Simulation summary

GdNiO2 (P4/mmm) | MACE-MPA-0 (machine-learned potential) | unit cell volume: 49.11 Å³ | number of formula units Z: 1
Mg3Hf4Zr2 (P-1) | SG4 | volume of the unit cell: 201.0 Å³ | number of formula units Z: 1 | volume per atom: 22.33 Å³
CdMnI4 (C2/m) | r²SCAN+U+rVV10 | unit cell volume: 419.6 Å³ | number of atoms in the cell: 12
Sm(OH)2Br (P2_1/m) | r²SCAN+rVV10 | unit cell volume: 154.0 Å³ | number of atoms in the cell: 12 | volume per atom: 12.83 Å³
Ti2PtNiGe2 (P-4m2) | r2SCAN meta-GGA | unit cell volume: 97.16 Å³ | number of formula units Z: 1 | volume per atom: 16.19 Å³
LuZnHfN3 (R3m) | r²SCAN+rVV10 | conventional cell volume (hexagonal axes): 222.7 Å³ | number of formula units Z: 3
1T-tantalum(IV) sulfide (P-3m1) | r²SCAN+D3(BJ) | volume of the conventional unit cell (3 atoms): 58.03 Å³
K2AcBiTe4 (P2/m) | BEEF-vdW | conventional cell volume: 328.0 Å³ | number of atoms in the cell: 8
Sc2Sb2Se3S3 (Pm) | HSE06+D3 | cell volume: 251.1 Å³ | number of formula units Z: 1
Ba3Zr2Te7 (I4/mmm) | DFT (PBEsol) | unit cell volume (Z = 2): 870.8 Å³ | volume per atom: 36.29 Å³
BeZnSeTe (P3m1) | optB88-vdW | cell volume V: 92.70 Å³ | number of atoms in the cell: 4
YGaN2 (P3m1) | vdW-DF-cx | unit-cell volume: 58.86 Å³ | number of atoms in the cell: 4
zinc-blende indium(III) nitride | TPSS | volume of the unit cell: 128.2 Å³ | number of formula units Z: 4
In2PAs (Pmn21) | DFT (PBE) | volume of the conventional unit cell (8 atoms): 224.1 Å³
Na2CdPb (F-43m) | DFT (PBE) | volume of the unit cell: 422.9 Å³ | number of atoms in the cell: 16
spinel cadmium gallium oxide (Fd-3m) | PET-MAD-S 1.6 (machine-learned potential) | volume of the conventional unit cell (56 atoms): 638.9 Å³
Ba3In2Se6 (C2/c) | r²SCAN+rVV10 | volume of the conventional unit cell: 1396 Å³ | number of formula units Z: 4
V3Pt5 (Cmmm) | DFT (PBEsol) | unit cell volume: 225.9 Å³ | number of formula units Z: 2
ZrS2 (zirconium(IV) sulfide) (I4_1/amd) | GFN1-xTB (tight binding) (remark: doubtful: it relaxed to a cell whose proportions differ from the given one's by over 8%) | volume of the unit cell: 287.5 Å³ | number of atoms in the cell: 12 | volume per atom: 23.96 Å³
RbFeCl3 (P63/mmc) | r²SCAN+rVV10 | unit cell volume: 247.3 Å³ | number of formula units Z: 2
Ca2CdSeO6 (R-3) | HSE06 hybrid DFT | volume of the unit cell (hexagonal axes, Z = 3): 360.0 Å³
CeCu2Si2 (I4/mmm) | PET-OMat-S (machine-learned potential) | cell volume V: 163.3 Å³ | number of atoms in the cell: 10 | volume per atom: 16.33 Å³
Mn3Co2O5 (R-3m) | CHGNet 0.3.0 (machine-learned potential) | volume of the conventional unit cell (hexagonal axes, 30 atoms): 321.6 Å³
Ti3Fe2Ag (P4/mmm) | r2SCAN meta-GGA | unit cell volume (Z = 1): 85.18 Å³ | volume per atom: 14.20 Å³